{"formula": "rhombohedral CsMgN₃O₆", "sg": "R3", "xc": "r²SCAN", "formation energy [eV/atom]": -0.94}
{"formula": "triclinic SrLa₇Cu₃ZnO₁₆", "sg": "P1", "xc": "r²SCAN", "formation energy [eV/atom]": -2.81}
{"formula": "monoclinic Li₂CoSn₅", "sg": "C2", "xc": "r²SCAN", "formation energy [eV/atom]": -0.02}
{"formula": "orthorhombic TiCrAu₁₀", "sg": "Pmma", "case": "superlattice period 2 + 2", "xc": "PET-OMat-S (machine-learned potential)", "formation energy [eV/atom]": -0.10}
{"formula": "rhombohedral InSnTe₂", "sg": "R-3m", "xc": "LDA", "formation energy [eV/atom]": -0.27}
{"formula": "rhombohedral Mg₄PtSn", "sg": "R-3m", "xc": "mBEEF", "remark": "doubtful: it includes the strain energy of another functional's geometry", "formation energy [eV/atom]": -0.40}
{"formula": "triclinic In₂(SO₄)₃·5H₂O", "sg": "P-1", "xc": "r²SCAN+rVV10", "formation energy [eV/atom]": -1.39}
{"formula": "zinc-blende GeC", "xc": "r²SCAN", "formation energy [eV/atom]": 0.37}
{"formula": "CdAl2GeN4", "sg": "I-42m", "xc": "GGA-PBEsol", "formation energy [eV/atom]": -0.75}
{"formula": "Cs2ThPbS4", "sg": "P2/m", "xc": "MS0", "formation energy [eV/atom]": -1.49}
{"formula": "monoclinic Y₂RhCu₂", "sg": "C2/m", "xc": "r²SCAN", "formation energy [eV/atom]": -0.44}
{"formula": "HfSnMnN", "sg": "Cmcm", "xc": "HSE06", "remark": "doubtful: it includes the strain energy of another functional's geometry", "formation energy [eV/atom]": 0.47}
{"formula": "monoclinic Cs₄(HSeO₄)₂(H₃AsO₄)(SeO₄)", "sg": "P2₁", "xc": "r²SCAN", "formation energy [eV/atom]": -1.28}
{"formula": "tetragonal BaSr₃Ni₄Si₄", "sg": "I4mm", "xc": "MACE-MPA-0 (machine-learned potential)", "formation energy [eV/atom]": -0.47}
{"formula": "hexagonal Nb₄Ir₃B₆", "sg": "P-6m2", "case": "spin-unpolarized", "xc": "r²SCAN", "formation energy [eV/atom]": -0.49}
{"formula": "orthorhombic Cu₂ZnGeTe₄", "sg": "Aem2", "xc": "HSE06", "remark": "doubtful: it includes the strain energy of another functional's geometry", "formation energy [eV/atom]": -0.24}